DFT results

According to LC-ωPBE, IrRh3P8 in P1 (remark: doubtful: it includes the strain energy of another functional's geometry) has a mixing enthalpy with respect to P21/c RhP2 and P21/c IrP2 of -0.029 meV per atom.